1. Si, As–As defect pair (AsSi–AsSi): HSE06 (remark: shallow levels aren't counted) upper limit of the stable charge-state range 2 e, lowest stable charge state 0 e
2. 4H-CSi, As–N defect pair (AsSi–NC): HSE06 (remark: shallow levels aren't counted) upper limit of the stable charge-state range 2 e, lowest stable charge state 0 e